r²SCAN with HSE06 band edges predicts that a F-for-Se substitution (F_Se) in pyrite-type FeSe2 has an emission width at 300 K (hole capture at charge 0) of 0.21 eV. DFT (LDA) gives Cl2 Ga1 I1 (No. 12) (at 4.5 GPa) a lowest optical phonon at the zone centre (negative if imaginary) of -33.65 cm⁻¹.